Q: What does PBEsol give for NbMo2Pt2Ga6 (Cm)?
A: The volume of the conventional unit cell (22 atoms) is 334.9 Å³.

Task: estimate the HSE06 result for iron(III) oxide (Fe2O3) (Imm2).
Answer: volume of the conventional unit cell 161.1 Å³, number of formula units Z 2 and volume per atom 16.11 Å³

Q: What does r2SCAN give for Gd(SH)3 (P63/m)?
A: The volume of the conventional unit cell (Z = 2) is 225.7 Å³.

Task: estimate the r2SCAN result for K8Ba4Y4Se11SI3Br (P21/m).
Answer: volume of the conventional unit cell (Z = 2) 2120 Å³ and volume per atom 33.12 Å³

Task: estimate the r2SCAN result for Tl4InBr3I2 (C2/m).
Answer: volume of the conventional unit cell 796.1 Å³ and number of atoms in the cell 20

Q: What does MACE-MPA-0 (machine-learned potential) give for YSc4N5 (C2/m)?
A: The volume of the conventional unit cell is 244.6 Å³ and the number of atoms in the cell is 20.

Q: What does r2SCAN give for CrMn4Al3 (P4/mmm)?
A: The volume of the conventional unit cell (8 atoms) is 110.0 Å³.

Q: What does PBEsol give for ThOs2Al (R-3m)?
A: The volume of the conventional unit cell (hexagonal axes) is 644.4 Å³ and the number of atoms in the cell is 36.

Q: What does HSE06 give for Cs2SnBrCl3I2 (Fmm2)?
A: The volume of the conventional unit cell is 1420 Å³ and the number of formula units Z is 4.

Task: estimate the r2SCAN result for Ca2AgIn (P4/mmm).
Answer: volume of the conventional unit cell (4 atoms) 107.0 Å³ and volume per atom 26.76 Å³

Task: estimate the r2SCAN result for cesium tetrabromomercurate(II) (Cs2HgBr4) (Pnma).
Answer: volume of the conventional unit cell 1170 Å³, number of formula units Z 4 and volume per atom 41.78 Å³

Q: What does vdW-DF2 give for GaAl2N3 (P-3m1)?
A: The volume of the conventional unit cell is 114.0 Å³ and the number of atoms in the cell is 12.

Task: estimate the r²SCAN+rVV10 result for MgF2 (Fd-3m).
Answer: volume of the conventional unit cell (Z = 8) 632.9 Å³

Q: What does LDA give for Ni2TlSe2 (I4/mmm)?
A: The volume of the conventional unit cell (10 atoms) is 186.3 Å³ and the volume per atom is 18.63 Å³.

Q: What does r2SCAN give for Ca2OSe (Pmmn)?
A: The volume of the conventional unit cell (Z = 2) is 163.7 Å³ and the volume per atom is 20.46 Å³.

Task: estimate the AM05 result for NaRbBi2S4 (C2).
Answer: volume of the conventional unit cell 461.9 Å³ and number of formula units Z 2

Q: What does SevenNet-l3i5 (machine-learned potential) give for ordered Cs1.5Rb0.5O (P-4m2)?
A: The volume of the conventional unit cell is 186.2 Å³ and the number of atoms in the cell is 6.

Q: What does PET-OMat-S+D3(BJ) (machine-learned potential) give for C5N4 (R3c)?
A: The volume of the conventional unit cell (hexagonal axes) is 784.4 Å³ and the number of formula units Z is 6.

Q: What does r²SCAN+rVV10 give for vanadium(III) oxide chloride (VOCl) (Pmmn)?
A: The volume of the conventional unit cell is 97.44 Å³ and the number of formula units Z is 2.

Task: estimate the r2SCAN result for CsAgTc2O8 (C2/m).
Answer: volume of the conventional unit cell (Z = 2) 425.8 Å³

Q: What does r²SCAN+SOC give for CaRuC (P4/nmm)?
A: The volume of the conventional unit cell (6 atoms) is 114.2 Å³.

Task: estimate the r²SCAN+SOC result for CaRh2GaSi (P4/nmm).
Answer: volume of the conventional unit cell (Z = 2) 171.1 Å³

Task: estimate the EAM (force field) result for Ni5Ag3 (Pmm2).
Answer: volume of the conventional unit cell 110.2 Å³ and number of atoms in the cell 8

Q: What does WC give for SrPbAlTaO6 (F-43m)?
A: The volume of the conventional unit cell is 476.8 Å³ and the number of formula units Z is 4.